Computed values

Crystal & Symmetry & Case & Functional & Remark & Result \\
\hline
alpha-FeP$_{4}$ & P2$_{1}$/c & selenium dopant on a phosphorus site, site 4e at 0.07 0.72 0.86 & r2SCAN with HSE06 band edges & further charges may be stable & unpaired electrons (charge +1) 0.00; unpaired electrons (charge 0) 1 \\
tetragonal BaTiN₂ & P4/nmm & - & PBEsol+DMFT & - & largest lasting moment of a d shell in the paramagnet 0.022 μB; largest instantaneous moment of a d shell 1.383 μB \\